Calculated properties

Calculations on ζ′-Au₅Sn with vdW-DF-cx yield a unit cell volume (hexagonal axes, 18 atoms) of 325.2 Å³.

Calculations on ZrBeSi [P63/mmc] with DFT-r2SCAN yield a unit cell volume (Z = 2) of 87.18 Å³.

With DFT-r2SCAN, we obtain for MoBiAs [Cmc2₁, #36] a unit cell volume of 251.7 Å³ and a number of atoms in the cell of 12.

With DFT-r2SCAN, we obtain for Rb3RhF7 [Cm] a unit cell volume (22 atoms) of 420.2 Å³.

Calculations on Zn₇Mg [P-6m2, #187] with DFT-PBEsol yield a unit cell volume of 117.3 Å³ and a number of atoms in the cell of 8.

Calculations on Hf₂Ni₃Rh₃ [Pmmm, #47] with DFT-r2SCAN yield a unit cell volume (Z = 1) of 111.6 Å³.

With r2SCAN+rVV10, we obtain for In₃Ga₂As₄Sb [R3m, #160] a unit cell volume (hexagonal axes, 30 atoms) of 813.2 Å³.

With DFT-HSE06, we obtain for Pb₄GeTe₅ [I4/mmm, #139] a unit cell volume of 662.8 Å³ and a number of atoms in the cell of 20.

With DFT-PBEsol, we obtain for ZrTa₄C₅ [I4/mmm, #139] a unit cell volume of 224.9 Å³ and a number of formula units Z of 2.

Calculations on Al₂PAs [P3m1, #156] with PET-MAD-S 1.6 (machine-learned potential) yield a unit cell volume (4 atoms) of 86.94 Å³.

With r2SCANh, we obtain for Cs2CO3 [P21/c] a unit cell volume (Z = 4) of 506.4 Å³.

Calculations on Pd₆Ag₃AuSn₂ [Cm, #8] with MACE-MPA-0 (machine-learned potential) yield a unit cell volume of 408.3 Å³, a number of formula units Z of 2 and a volume per atom of 17.01 Å³.

Calculations on HfS₂I₂ [C2/m, #12] with r2SCAN+D4 yield a unit cell volume of 635.4 Å³, a number of atoms in the cell of 20 and a volume per atom of 31.77 Å³.

Calculations on Na₂RuNbO₆ [R-3, #148] with DFT-r2SCAN yield a unit cell volume (hexagonal axes, Z = 6) of 750.6 Å³.

With DFT-HSE06, we obtain for Na6Ba10W5O28 [I-4] a unit cell volume of 1494 Å³, a number of formula units Z of 2 and a volume per atom of 15.24 Å³.

Calculations on MgAl3 [Pm-3m] with DFT-r2SCAN yield a unit cell volume (4 atoms) of 69.08 Å³.